With DFT-r2SCAN, we obtain for CrB-type ThPt an electron–phonon coupling constant λ of 0.35, a relative contribution of the three lowest phonon branches to λ of 49 %, a superconducting transition temperature of 0.00 K, an anisotropic superconducting transition temperature of 0.00 K, an electronic heat capacity coefficient renormalised by electron-phonon coupling of 4.0 mJ/(K² mol of formula units) and an electronic density of states N(E_F) for both spin directions of 0.63 per eV per atom. Measurements on it find a superconducting temperature of 0.44 K (B_f).
With DFT-r2SCAN, we obtain for NbCu₂ (P6/mmm) an electron–phonon coupling constant λ of 0.19, a relative contribution of the three lowest phonon branches to λ of 39 %, a superconducting transition temperature of 0.00 K, an anisotropic superconducting transition temperature of 0.00 K, an electronic heat capacity coefficient renormalised by electron-phonon coupling of 2.1 mJ/(K² mol of formula units) and an electronic density of states N(E_F) for both spin directions of 0.25 per eV per atom.
With DFT-r2SCAN, we obtain for Y₃Mg₃CuZn₂ (P6̄2m) an electron–phonon coupling constant λ of 0.46, a relative contribution of the three lowest phonon branches to λ of 29 %, a superconducting transition temperature of 0.58 K, an anisotropic superconducting transition temperature of 0.64 K, a superconducting transition temperature from the McMillan formula of 0.67 K and an Allen–Dynes T_c of 0.68 K.
Calculations on SrPdSi (P2₁3) with DFT-r2SCAN yield an electron–phonon coupling constant λ of 0.17, a relative contribution of the three lowest phonon branches to λ of 16 %, a superconducting transition temperature of 0.00 K, an anisotropic superconducting transition temperature of 0.00 K, an electronic heat capacity coefficient renormalised by electron-phonon coupling of 1.6 mJ/(K² mol of formula units) and an electronic density of states N(E_F) for both spin directions of 0.20 per eV per atom.
With DFT-r2SCAN, we obtain for L21 HoAu₂In an electron–phonon coupling constant λ of 0.68, a relative contribution of the three lowest phonon branches to λ of 60 %, a superconducting transition temperature neglecting 4f magnetic moments of 1.5 K, an anisotropic superconducting T_c neglecting 4f magnetic moments of 1.6 K, a McMillan superconducting critical temperature in the absence of 4f moments of 1.7 K and a critical temperature T_c from the Allen–Dynes formula with the 4f electrons treated as nonmagnetic of 1.7 K.
Calculations on ZrNi₂Si₂ (I4/mmm) with DFT-r2SCAN yield an electron–phonon coupling constant λ of 0.30, a relative contribution of the three lowest phonon branches to λ of 34 %, a superconducting transition temperature of 0.00 K, an anisotropic superconducting transition temperature of 0.00 K, an electronic heat capacity coefficient renormalised by electron-phonon coupling of 7.7 mJ/(K² mol of formula units) and an electronic density of states N(E_F) for both spin directions of 0.51 per eV per atom.